Reported measurements

| composition | cell volume V [Å³], experimental |
|---|---|
| YSF (hexagonal β, P63/mmc, 12 atoms per cell, single crystal, X-ray diffraction) | 238 |